First-principles data

- RuNiCaGe2 in I-4m2: r2SCAN shear elastic modulus 63.4 GPa, Young's modulus of elasticity 159 GPa, Poisson ratio 0.25, crystal density 6.69 g/cm³, bulk modulus of elasticity 106 GPa, elastic anisotropy index Aᵁ 0.17
- Cs2IrBrCl5 in I4mm: r2SCAN+rVV10 m_n* parallel to the (001) plane 16 m0, electron effective mass along c 14 m0
- Y2Ti2O7 in C2/m, electrons: r2SCAN + SOC (remark: The electrons are so heavy that they may hop rather than move in bands, which the calculation assumes) Seebeck coefficient at 900 K and a carrier concentration of 1e+18 cm⁻³ -879 μV/K, Seebeck coefficient at 900 K and a carrier concentration of 1e+19 cm⁻³ -681 μV/K, Seebeck coefficient at 900 K and a carrier concentration of 1e+20 cm⁻³ -482 μV/K, Seebeck coefficient at 900 K and a carrier concentration of 1e+21 cm⁻³ -282 μV/K
- SnPtRhMg in I-4m2: r2SCAN volume 16 Å3/atom
- PdRhTi6 in Pm-3, on the lattice of V6RhPd: PBEsol longitudinal sound velocity v_l (polycrystalline) 6.689 km/s, transverse elastic wave velocity in the polycrystal 2.680 km/s, elastic-constant Debye temperature T_D 381.9 K
- InCs2F5 in P4/mmm: PBEsol lowest ω_opt(Γ) (< 0 if imaginary) 36.95 1/cm
- In3ScC2S2 in R-3m: PBEsol theoretical band-gap energy 0.0 eV
- C5FeO5 in C2/c, -2% biaxial strain in the (001) plane: r2SCAN+rVV10 (remark: doubtful) harmonic mean of the directional hole effective masses 5.745 m0